Calculated properties

Task: estimate the spin-polarised G0W0@HSE06 result for MgFeCrO₄ (Imma, no. 74).
Answer: energy of the lowest unoccupied d state relative to the CBM (G0W0 on HSE06) 0.00 eV